{"compound": "diamond cubic elemental silicon", "system": "complex of substitutional As and substitutional As", "method": "HSE", "pair binding energy for E_F at the VBM (> 0 is attractive) [eV]": -0.72, "pair binding energy for E_F at midgap (> 0 is attractive) [eV]": -0.71, "pair binding energy for E_F at the CBM (> 0 is attractive) [eV]": 0.16, "pair binding energy for neutral defects (> 0 is attractive) [eV]": 0.16}
{"compound": "cubic diamond (carbon)", "system": "complex of substitutional As and substitutional O", "method": "HSE", "pair binding energy for (As(C)–O(C)) (q = +2) from As(C) (q = +1) + O(C) (q = +1) (> 0 is attractive) [eV]": -0.12, "pair binding energy for (As(C)–O(C)) (q = +1) from As(C) (q = +1) + O(C) (q = 0) (> 0 is attractive) [eV]": 1.53}
{"compound": "zirconium(IV) silicate (ZrSiO4)", "space_group": "I4_1/amd, tetragonal", "system": "complex of substitutional Al on the Si site and substitutional La on the Zr site", "method": "HSE", "remark": "Al_Si–La_Zr(+2) can rearrange into a lower defect; the host may rearrange around Al_Si–La_Zr(+2)", "pair binding energy for (Al(Si)–La(Zr)) (q = +2) from Al(Si) (q = +1) + La(Zr) (q = +1) (> 0 is attractive) [eV]": 0.56}
{"compound": "zincblende boron nitride", "system": "complex of substitutional Mg on the B site and H at an interstitial site", "method": "HSE", "pair binding energy for (Mg(B)–H(i)) (q = +1) from Mg(B) (q = 0) + H(i) (q = +1) (> 0 is attractive) [eV]": 1.21, "pair binding energy for (Mg(B)–H(i)) (q = 0) from Mg(B) (q = -1) + H(i) (q = +1) (> 0 is attractive) [eV]": 1.82, "pair binding energy for (Mg(B)–H(i)) (q = -2) from Mg(B) (q = -1) + H(i) (q = -1) (> 0 is attractive) [eV]": 0.12}
{"compound": "HfSiO4", "space_group": "I41/amd", "system": "Al on Si's site next to Si on Hf's site", "method": "PBE0", "remark": "Al_Si–Si_Hf can rearrange into a lower defect; the host may rearrange around Al_Si–Si_Hf(+2); the host may rearrange around Si_Hf(+2)", "pair binding energy for (Al(Si)–Si(Hf)) (q = +2) from Al(Si) (q = 0) + Si(Hf) (q = +2) (> 0 is attractive) [eV]": 0.78}
{"compound": "2H-tungsten(IV) sulfide", "system": "complex of substitutional Cl on the S site and substitutional Nb on the W site", "method": "HSE", "pair binding energy for (Cl(S)–Nb(W)) (q = 0) from Cl(S) (q = +1) + Nb(W) (q = -1) (> 0 is attractive) [eV]": 0.81}
{"compound": "zincblende gallium monophosphide", "system": "complex of a P-site vacancy and H at an interstitial site", "method": "HSE", "remark": "v_P–H_i(-2) can rearrange into a lower defect; v_P–H_i can rearrange into a lower defect; v_P can rearrange into a lower defect", "pair binding energy for (V(P)–H(i)) (q = -2) from V(P) (q = -1) + H(i) (q = -1) (> 0 is attractive) [eV]": 1.29}
{"compound": "baddeleyite (zirconium oxide)", "system": "complex of substitutional Ca on the Zr site and substitutional Ge on the Zr site", "method": "r²SCAN", "remark": "the host may rearrange around Ca_Zr–Ge_Zr(0); the host may rearrange around Ca_Zr(0)", "pair binding energy for (Ca(Zr)–Ge(Zr)) (q = 0) from Ca(Zr) (q = 0) + Ge(Zr) (q = 0) (> 0 is attractive) [eV]": 0.84}
{"compound": "ordered Hf0.5Zr0.5O2", "space_group": "Pc, monoclinic", "system": "complex of substitutional Sc on the Hf site and substitutional W on the Hf site, long-range-ordered alloy", "method": "HSE", "remark": "the host may rearrange around Sc_Hf(+1)", "pair binding energy for Fermi level at the host's own trapped hole's level (> 0 is attractive) [eV]": 0.01}
{"compound": "α-quartz silicon(IV) oxide", "space_group": "P3_221, trigonal", "system": "complex of substitutional Ga on the Si site and substitutional Sn on the Si site", "method": "PBE0", "remark": "the host may rearrange around Ga_Si–Sn_Si(+1)", "pair binding energy for (Ga(Si)–Sn(Si)) (q = +1) from Ga(Si) (q = +1) + Sn(Si) (q = 0) (> 0 is attractive) [eV]": 0.18}
{"compound": "beta-trisilicon tetranitride", "system": "complex of substitutional P on the Si site and a Si-site vacancy", "method": "HSE", "remark": "the host may rearrange around P_Si–v_Si(-1); P_Si–v_Si can rearrange into a lower defect; v_Si can rearrange into a lower defect", "pair binding energy for (P(Si)–V(Si)) (q = -1) from P(Si) (q = +1) + V(Si) (q = -2) (> 0 is attractive) [eV]": 2.00}
{"compound": "hexagonal gallium mononitride", "system": "complex of substitutional Sc on the Ga site and substitutional Sc on the Ga site", "method": "r²SCAN", "pair binding energy for (Sc(Ga)–Sc(Ga)) (q = 0) from Sc(Ga) (q = 0) + Sc(Ga) (q = 0) (> 0 is attractive) [eV]": 0.02}
{"compound": "β-gallia", "system": "complex of substitutional N on the O site and H at an interstitial site", "method": "HSE", "pair binding energy for (N(O)–H(i)) (q = +3) from N(O) (q = +2) + H(i) (q = +1) (> 0 is attractive) [eV]": -0.57, "pair binding energy for (N(O)–H(i)) (q = +2) from N(O) (q = +1) + H(i) (q = +1) (> 0 is attractive) [eV]": -0.23, "pair binding energy for (N(O)–H(i)) (q = 0) from N(O) (q = -1) + H(i) (q = +1) (> 0 is attractive) [eV]": 1.53}
{"compound": "hexagonal lanthanum(III) oxide", "system": "complex of a La-site vacancy and an O-site vacancy", "method": "HSE", "pair binding energy for E_F at midgap (> 0 is attractive) [eV]": 1.38}
{"compound": "4H-SiC", "space_group": "P63mc", "system": "C on Si's site next to P on Si's site", "method": "HSE", "pair binding energy for E_F at the VBM (> 0 is attractive) [eV]": -0.01, "pair binding energy for E_F at midgap (> 0 is attractive) [eV]": -0.01, "pair binding energy for E_F at the CBM (> 0 is attractive) [eV]": 0.33, "pair binding energy for neutral defects (> 0 is attractive) [eV]": 0.13}
{"compound": "tetragonal germanium oxide", "system": "complex of a Ge-site vacancy and H at an interstitial site", "method": "HSE", "remark": "the host may rearrange around v_Ge–H_i(0); v_Ge–H_i can rearrange into a lower defect; v_Ge(0) can rearrange into a lower defect; the host may rearrange around v_Ge(0); v_Ge can rearrange into a lower defect", "pair binding energy for neutral defects (> 0 is attractive) [eV]": 4.42}
{"compound": "monoclinic hafnium dioxide", "space_group": "P2_1/c, monoclinic", "system": "complex of substitutional C on the O site and Cu at an interstitial site", "method": "PBE0", "remark": "the host may rearrange around C_O–Cu_i(-3); a level of C_O–Cu_i may be missing", "pair binding energy for (C(O)–Cu(i)) (q = -3) from C(O) (q = -2) + Cu(i) (q = -1) (> 0 is attractive) [eV]": 0.59}
{"compound": "alpha-Al2O3", "space_group": "R-3c", "system": "C on Al's site next to a vacancy of Al", "method": "HSE", "remark": "C_Al–v_Al(-5) may not be converged; the host may rearrange around C_Al(-2); v_Al can rearrange into a lower defect", "pair binding energy for (C(Al)–V(Al)) (q = -5) from C(Al) (q = -2) + V(Al) (q = -3) (> 0 is attractive) [eV]": -1.26}
{"compound": "zincblende gallium monoarsenide", "space_group": "F-43m, cubic", "system": "complex of substitutional Te on the As site and substitutional Zn on the Ga site", "method": "r²SCAN", "pair binding energy for (Te(As)–Zn(Ga)) (q = 0) from Te(As) (q = +1) + Zn(Ga) (q = -1) (> 0 is attractive) [eV]": 0.46}
{"compound": "sphalerite-type cadmium(II) telluride", "system": "complex of substitutional As on the Te site and substitutional As on the Te site", "method": "r²SCAN", "pair binding energy for (As(Te)–As(Te)) (q = -2) from As(Te) (q = -1) + As(Te) (q = -1) (> 0 is attractive) [eV]": -0.30}
{"compound": "indium gallium zinc oxide (InGaZnO4)", "space_group": "P2/m, monoclinic", "system": "complex of substitutional Mg on the Zn site and a Zn-site vacancy, long-range-ordered alloy", "method": "HSE", "pair binding energy for (Mg(Zn)–V(Zn)) (q = -2) from Mg(Zn) (q = 0) + V(Zn) (q = -2) (> 0 is attractive) [eV]": 0.05}
{"compound": "rhombohedral LaAlO3", "space_group": "R-3c", "system": "Sr on La's site next to a vacancy of La", "method": "r²SCAN", "pair binding energy for (Sr(La)–V(La)) (q = -4) from Sr(La) (q = -1) + V(La) (q = -3) (> 0 is attractive) [eV]": -0.37}
{"compound": "wurtzite zinc monoxide", "space_group": "P6_3mc, hexagonal", "system": "complex of substitutional In on the Zn site and substitutional Li on the Zn site", "method": "HSE", "remark": "Li_Zn probably holds its hole too weakly here", "pair binding energy for (In(Zn)–Li(Zn)) (q = 0) from In(Zn) (q = +1) + Li(Zn) (q = -1) (> 0 is attractive) [eV]": 0.56}
{"compound": "CuAu-I ordered In0.5Ga0.5As", "system": "complex of substitutional C on the As site and substitutional Sn on the In site, long-range-ordered alloy", "method": "HSE", "pair binding energy for (C(As)–Sn(In)) (q = 0) from C(As) (q = -1) + Sn(In) (q = +1) (> 0 is attractive) [eV]": 0.31}
{"compound": "wurtzite aluminium nitride", "space_group": "P6_3mc, hexagonal", "system": "complex of substitutional Ge on the Al site and substitutional Ti on the Al site", "method": "r²SCAN", "pair binding energy for (Ge(Al)–Ti(Al)) (q = +2) from Ge(Al) (q = +1) + Ti(Al) (q = +1) (> 0 is attractive) [eV]": -0.56, "pair binding energy for (Ge(Al)–Ti(Al)) (q = +1) from Ge(Al) (q = +1) + Ti(Al) (q = 0) (> 0 is attractive) [eV]": 0.11, "pair binding energy for (Ge(Al)–Ti(Al)) (q = -1) from Ge(Al) (q = -1) + Ti(Al) (q = 0) (> 0 is attractive) [eV]": 0.87, "pair binding energy for (Ge(Al)–Ti(Al)) (q = -2) from Ge(Al) (q = -1) + Ti(Al) (q = -1) (> 0 is attractive) [eV]": 0.46}
{"compound": "c-indium sesquioxide", "system": "complex of substitutional Mo on the In site and substitutional Si on the In site", "method": "r²SCAN", "pair binding energy for (Mo(In)–Si(In)) (q = +4) from Mo(In) (q = +3) + Si(In) (q = +1) (> 0 is attractive) [eV]": -0.39, "pair binding energy for (Mo(In)–Si(In)) (q = +3) from Mo(In) (q = +2) + Si(In) (q = +1) (> 0 is attractive) [eV]": -0.14, "pair binding energy for (Mo(In)–Si(In)) (q = +2) from Mo(In) (q = +1) + Si(In) (q = +1) (> 0 is attractive) [eV]": -0.10}
{"compound": "zinc-blende ZnS", "space_group": "F-43m", "system": "Na on Zn's site next to a vacancy of Zn", "method": "HSE", "remark": "the host may rearrange around Na_Zn–v_Zn(0); Na_Zn–v_Zn can rearrange into a lower defect; the host may rearrange around v_Zn(+1)", "pair binding energy for E_F at the VBM (> 0 is attractive) [eV]": 1.20}
{"compound": "cubic boron monoarsenide", "space_group": "F-43m, cubic", "system": "complex of an As-site vacancy and H at an interstitial site", "method": "HSE", "remark": "v_As–H_i(0) can rearrange into a lower defect; v_As–H_i can rearrange into a lower defect; v_As(0) can rearrange into a lower defect", "pair binding energy for (V(As)–H(i)) (q = 0) from V(As) (q = 0) + H(i) (q = 0) (> 0 is attractive) [eV]": 3.91}
{"compound": "zinc-blende GaSb", "space_group": "F-43m", "system": "Te on Sb's site next to Te on Sb's site", "method": "HSE", "pair binding energy for (Te(Sb)–Te(Sb)) (q = +2) from Te(Sb) (q = +1) + Te(Sb) (q = +1) (> 0 is attractive) [eV]": -0.22}
{"compound": "zincblende zinc monoselenide", "space_group": "F-43m, cubic", "system": "complex of H at an interstitial site and H at an interstitial site", "method": "HSE", "pair binding energy for (H(i)–H(i)) (q = +2) from H(i) (q = +1) + H(i) (q = +1) (> 0 is attractive) [eV]": -0.40, "pair binding energy for (H(i)–H(i)) (q = 0) from H(i) (q = -1) + H(i) (q = +1) (> 0 is attractive) [eV]": 2.68}
{"compound": "rutile SnO2", "space_group": "P42/mnm", "system": "Zn on Sn's site next to a vacancy of O", "method": "HSE", "pair binding energy for (Zn(Sn)–V(O)) (q = +1) from Zn(Sn) (q = -1) + V(O) (q = +2) (> 0 is attractive) [eV]": 2.05, "pair binding energy for (Zn(Sn)–V(O)) (q = 0) from Zn(Sn) (q = -2) + V(O) (q = +2) (> 0 is attractive) [eV]": 2.60}
{"compound": "anatase titanium(IV) oxide", "system": "complex of substitutional N on the O site and substitutional Y on the Ti site", "method": "HSE", "pair binding energy for (N(O)–Y(Ti)) (q = +1) from N(O) (q = +2) + Y(Ti) (q = -1) (> 0 is attractive) [eV]": 0.67, "pair binding energy for (N(O)–Y(Ti)) (q = -2) from N(O) (q = -1) + Y(Ti) (q = -1) (> 0 is attractive) [eV]": -0.43}